Simulation summary

* CaMg4Au5 (P4/mmm): r²SCAN modulus of rigidity (G) 29.7 GPa, Young's modulus E 79.6 GPa, Poisson ratio 0.34, mass per unit volume 10 g/cm^3, bulk modulus 82.7 GPa, A^U 1.8